First-principles data

Hf6NiGa2 in No. 189
functional: PBEsol + spin-orbit coupling
electrical resistivity along the a axis at 300 K: 200 uOhm cm
resistivity ρ_c at T = 300 K: 40 uOhm cm

Mn2FeGe3 in No. 65
functional: DFT-PBEsol
electrical resistivity along the a axis at 300 K: 40 uOhm cm
electrical resistivity along the b axis at 300 K: 52 uOhm cm
resistivity ρ_c at T = 300 K: 5.0 uOhm cm